r²SCAN gives SrGa2Sn [Pnma] a resistivity times mean free path along worst axis of 84.6 ×10⁻¹⁶ Ω m². r²SCAN predicts that MgV4AlC2 [P-6m2] has a resistivity times mean free path along worst axis of 35.7 ×10⁻¹⁶ Ω m². r²SCAN predicts that Sr2Pt4SnSb3 [P-4m2] has a resistivity times mean free path along worst axis of 28.6 ×10⁻¹⁶ Ω m². r²SCAN predicts that Rh2MnSb [I4/mmm] has a resistivity times mean free path along worst axis of 23.8 ×10⁻¹⁶ Ω m² and a spin polarisation of current of 29 %. r²SCAN gives VFe4Ge [C2/m] a resistivity times mean free path along worst axis of 18.5 ×10⁻¹⁶ Ω m² and a spin polarisation of current of 43 %. r²SCAN gives Fe2NiIr [I4/mmm] a resistivity times mean free path along worst axis of 16.4 ×10⁻¹⁶ Ω m². r²SCAN predicts that Ba2Au4AlSi3 [P-4m2] has a resistivity times mean free path along worst axis of 21.6 ×10⁻¹⁶ Ω m². r²SCAN predicts that PaPd6Tl [P4/mmm] has a resistivity times mean free path along worst axis of 92.0 ×10⁻¹⁶ Ω m². r²SCAN predicts that Ti8IrAl2 [Immm] has a resistivity times mean free path along worst axis of 49.8 ×10⁻¹⁶ Ω m². r²SCAN gives Sc4Mg3In2 [P-3m1] a resistivity times mean free path along worst axis of 32.6 ×10⁻¹⁶ Ω m². r²SCAN gives HfNb4Mn5 [P4/mmm] a resistivity times mean free path along worst axis of 17.9 ×10⁻¹⁶ Ω m². r²SCAN gives VMoPd4 [Pmmm] a resistivity times mean free path along worst axis of 26.3 ×10⁻¹⁶ Ω m².